- Hf3Pd4P3 (space group Pnma): DFT-r2SCAN energy of formation -1.02 eV/atom
- BaZn(CO3)F2 (space group P6_3/m), substitutional N on the O site: r2SCAN with HSE06 band edges (remark: further charges may be stable) transition level above valence band (0/-1) 2.82 eV
- θ-Al2O3 (space group C2/m), F on O's site next to a vacancy of O: DFT-HSE06 (remark: shallow levels aren't counted) highest stable charge 3 e, lowest stable charge -1 e
- scheelite-type NaTmMo2O8 (space group I-4): r2SCAN shifted to the HSE06 gap (remark: 4f levels left out) onset of direct absorption at 1 per μm 4.65 eV, calculated onset above band gap 0.10 eV, onset of direct absorption at 10 per μm 5.09 eV, direct absorption at 589 nm 0.00 per μm, efficiency of an ideal solar cell 0.5 μm thick by direct absorption 0.0 %
- CaLaNiAu (space group Amm2): DFT-r2SCAN mean Bader charge (Ca) 1.35 e, mean Bader charge (La) 1.28 e, mean Bader charge (Ni) -1.09 e, mean Bader charge (Au) -1.54 e
- Au2Cu (space group Cmcm): optB88-vdW (remark: doubtful: it includes the strain energy of another functional's geometry) energy relative to the I4/mmm order 21.72 meV/atom
- YSc3C2S2 (space group P3m1): DFT-r2SCAN elastic constant (C11) 245 GPa, elastic constant (C12) 71.8 GPa, elastic constant (C13) 58.8 GPa, elastic constant (C33) 272 GPa, elastic constant (C44) 87.0 GPa, elastic constant (C14) -6.5 GPa
- NiZr2S4 (space group Fd-3m): DFT-r2SCAN field gradient's asymmetry (S) 0.00, quadrupole coupling size (S) 4.24 MHz, highest NQR line (S) 2.12 MHz
- In4P3As (space group P3m1): PBEsol+D3(BJ) volume 25.3 Å³/atom
- BiInTe2 (space group R3m), substitutional N on the Te site, 3a site, fractional coordinates 0, 0, 0.41, growth limit where the defect forms most readily: r2SCAN+rVV10 with HSE06 band edges (remark: The perfect crystal gains by a distortion that a defect or a carrier set off in another calculation, so it is probably unstable at 0 K, and these numbers are for the undistorted form) formation energy with Fermi level at valence band top (charge 0) 2.07 eV, formation energy with Fermi level at valence band top (charge -1) 2.07 eV
- NaIBr6 (space group P-1): WC (remark: doubtful: it includes the strain energy of another functional's geometry) energy of formation -0.61 eV/atom
- Ag2HgGeSeS3 (space group Cm), holes: HSE06+SOC Seebeck coefficient at 300 K (doping 1e+18 per cm³) 574 μV/K, Seebeck coefficient at 300 K (doping 1e+19 per cm³) 380 μV/K, Seebeck coefficient at 300 K (doping 1e+20 per cm³) 212 μV/K, Seebeck coefficient at 300 K (doping 1e+21 per cm³) 78 μV/K
- TaCrGaC (space group P63mc): DFT-r2SCAN net moment 0.00 μB/atom
- monoclinic Y2SiO5(10-1)/hexagonal CuI(10-10) heterojunction: r2SCAN+rVV10 with HSE06 band edges valence offset (film less substrate) -3.23 eV, conduction offset (film less substrate) 0.734 eV
- Cu4Au11Zn9 (space group Cmmm): DFT-r2SCAN plasma frequency 6.60 eV, rms Fermi velocity 10.2 ×10⁵ m/s, resistivity times mean free path 12.1 ×10⁻¹⁶ Ω m², lowest plasma frequency 6.37 eV, highest plasma frequency 6.90 eV, resistivity times mean free path along best axis 10.6 ×10⁻¹⁶ Ω m²
- Mn5Si2.25Ge0.75 (space group P6_3/mcm), randomly mixed alloy: DFT-r2SCAN energy of formation -0.33 eV/atom